{"formula": "AcRuSiH", "sg": "No. 129", "xc": "r2SCAN", "wavelength (dip in reflectance) [nm]": 700, "reflectance (dip in reflectance) [%]": 35}
{"formula": "LiGeBO4", "sg": "No. 82", "case": "B vacancy, under the most favorable growth conditions for the defect", "xc": "r2SCAN with HSE06 band edges", "remark": "further charges may be stable", "formation energy with Fermi level at valence band top (charge -3) [eV]": 15.83}
{"formula": "fresnoite-type barium titanium germanate", "sg": "No. 100", "xc": "r2SCAN", "electron effective mass [m_e]": 4.00}
{"formula": "L21 Rh2CuSn", "xc": "r2SCAN", "bulk modulus [GPa]": 199}
{"formula": "MgRuGa2", "sg": "Cmcm", "xc": "r2SCAN", "field gradient Vzz (Mg) [×10²¹ V/m²]": -2.57, "field gradient's asymmetry (Mg)": 0.63, "quadrupole coupling size (Mg) [MHz]": 12.4, "highest NQR line (Mg) [MHz]": 3.47, "field gradient Vzz (Ru) [×10²¹ V/m²]": 1.84, "field gradient's asymmetry (Ru)": 0.47}
{"formula": "C13H20BrNO4", "sg": "No. 2", "xc": "r2SCAN + spin-orbit coupling", "valence spin splitting [meV]": 0.00, "valence spin splitting coefficient α [eV Å]": 0.00, "conduction spin splitting [meV]": 0.00, "conduction spin splitting coefficient α [eV Å]": 0.00}
{"formula": "Nb2CoIr5", "sg": "No. 38", "xc": "r2SCAN", "states at Fermi level with spin-orbit coupling [per eV per atom]": 0.39, "cohesive energy with spin-orbit coupling [eV/atom]": 6.74}
{"formula": "ordered Ga0.25Al0.75N", "sg": "No. 215", "case": "Si substitutional on Al, under the most favorable growth conditions for the defect", "xc": "r2SCAN with HSE06 band edges", "formation energy with Fermi level in mid gap [eV]": -0.49}
{"formula": "Bi4Ti3O12 (bismuth titanate)", "sg": "No. 12", "xc": "r2SCAN shifted to the HSE06 gap + spin-orbit coupling", "onset of direct absorption at 1 per μm [eV]": 4.00, "theoretical onset above band gap [eV]": 1.05, "onset of direct absorption at 10 per μm [eV]": 4.37, "direct absorption at 589 nm [per μm]": 0.00, "efficiency of an ideal solar cell 0.5 μm thick by direct absorption [%]": 0.1}
{"formula": "GaN (gallium(III) nitride)", "case": "pair made of a C substitutional on N and a Si substitutional on Ga", "xc": "r2SCAN", "lowest energy found relative to the nearest pair (charge 0, 3.23 Å apart) [eV]": 0.40, "lowest energy found relative to the nearest pair (charge 0, 3.73 Å apart) [eV]": 0.38, "lowest energy found relative to the nearest pair (charge 0, 3.74 Å apart) [eV]": 0.36, "lowest energy found relative to the nearest pair (charge 0, 4.54 Å apart) [eV]": 0.36}
{"formula": "Li4NpS5", "sg": "No. 87", "xc": "r2SCAN", "sizes of spin moments (with spin-orbit coupling, Np) [μB]": 1.43}
{"formula": "SrLa5F17", "sg": "No. 1", "xc": "r2SCAN", "remark": "signs depend on the cell's orientation", "piezoelectric stress coefficient (e11) [C/m²]": -0.15, "piezoelectric stress coefficient (e12) [C/m²]": 0.29, "piezoelectric stress coefficient (e13) [C/m²]": 0.09, "piezoelectric stress coefficient (e14) [C/m²]": -0.18, "piezoelectric stress coefficient (e15) [C/m²]": -0.26, "piezoelectric stress coefficient (e16) [C/m²]": 0.05}
{"formula": "Sr4CoO6", "sg": "No. 167", "xc": "r2SCAN+U", "bulk modulus [GPa]": 102}
{"formula": "La2(SeO3)3 (lanthanum selenite)", "sg": "No. 62", "xc": "r2SCAN", "distance to the next valence band [eV]": 0.00}
{"formula": "Sc2Pt2Zn3", "sg": "C2/m", "xc": "r2SCAN", "states at the Fermi level [per eV per atom]": 0.49}
{"formula": "beta-TiFeH", "sg": "No. 51", "xc": "r2SCAN", "nearest neighbours (Fe–H) [Å]": 1.70, "nearest neighbours (Ti–H) [Å]": 2.17}
{"formula": "Sc2(CO3)3 (scandium carbonate)", "sg": "No. 199", "xc": "r2SCAN", "formation energy [eV/atom]": -2.26}
{"formula": "ScAl3(100)/AlSb(100) interface", "xc": "r2SCAN+rVV10", "shortest distance across [Å]": 2.73, "interface dipole [eV]": -0.853}
{"formula": "ReAlGe", "sg": "I4mm", "case": "temperature: 300", "xc": "r2SCAN", "lattice thermal conductivity in its best direction at 300 K by the Boltzmann equation in r2SCAN [W/(m K)]": 22.18, "mean lattice thermal conductivity with one isotope of each element at 300 K by the Boltzmann equation in r2SCAN [W/(m K)]": 21.46, "share of the heat-carrying phonons' scattering that is by four-phonon collisions at 300 K by the Boltzmann equation in r2SCAN [%]": 4.7, "free path beyond which half of the heat is carried at 300 K by the Boltzmann equation in r2SCAN [nm]": 59.1, "lattice thermal conductivity along a at 300 K by the Boltzmann equation in r2SCAN [W/(m K)]": 22.18, "lattice thermal conductivity along b at 300 K by the Boltzmann equation in r2SCAN [W/(m K)]": 22.18}
{"formula": "KGe3TaO9", "sg": "P-6c2", "xc": "r2SCAN", "remark": "signs depend on the cell's orientation", "electrons' part of the Pockels coefficient (r22) [pm/V]": 0.10}
{"formula": "ordered Rb0.5K1.5PtAs", "sg": "No. 6", "xc": "r2SCAN+rVV10", "theoretical band gap [eV]": 0.00}
{"formula": "KNdGeS4", "sg": "P21", "xc": "r2SCAN+rVV10 and r2SCAN", "largest shear thickness coupling k2 [%]": 2.1, "largest clamped film e31f [C/m²]": 0.22, "largest harvesting figure [GPa]": 0.64}
{"formula": "Cd3Hg3Se5Te", "sg": "No. 156", "case": "(10-10) biaxial strain, ε = -1.5%", "xc": "Stillinger-Weber (force field)", "lowest optical phonon at the zone centre (negative if imaginary) [cm⁻¹]": 24.80}
{"formula": "K2CaV2O7", "sg": "No. 2", "xc": "r2SCAN", "formation energy [eV/atom]": -2.75}
{"formula": "CaMnO3(010)/cubic C(100) interface", "xc": "r2SCAN+rVV10", "work of separation [J/m²]": 2.78, "shortest distance across [Å]": 1.43, "interface dipole [eV]": 1.75}
{"formula": "TiPtSi", "sg": "No. 62", "xc": "r2SCAN", "formation energy [eV/atom]": -1.07}
{"formula": "beta-thorium disilicide", "xc": "r2SCAN", "work of adhesion to Al(111) by r2SCAN [J/m²]": 1.18, "energy of the interface with Al(111) by r2SCAN [J/m²]": 0.71, "wetting ratio with Al(111) by r2SCAN": 0.63}
{"formula": "GdNiSi2", "sg": "No. 63", "xc": "r2SCAN", "magnetic moment [μB/atom]": 0.00}
{"formula": "Zr2Nb3Ga4", "sg": "P21/c", "xc": "r2SCAN", "remark": "metallic, and in good metals electrons carry most of the heat", "bulk over shear modulus": 1.70, "longitudinal sound speed [km/s]": 5.92, "transverse sound speed [km/s]": 3.40, "mean sound speed [km/s]": 3.78, "Debye temperature [K]": 430, "minimum lattice thermal conductivity [W/(m K)]": 1.0}
{"formula": "HfTaWMo", "sg": "No. 6", "xc": "PBEsol+DMFT", "theoretical band gap [eV]": 0.00}
{"formula": "YMg4Ga2", "sg": "No. 65", "xc": "r2SCAN", "colour CIELAB (L*)": 84, "colour CIELAB (a*)": 2, "colour CIELAB (b*)": -3, "colour CIELAB (C*)": 3}
{"formula": "Ca2Pt4CuGa3", "sg": "No. 115", "xc": "r2SCAN", "width of hyperbolic range [eV]": 0.00, "mean interband ε2 from 800 to 2500 nm": 44}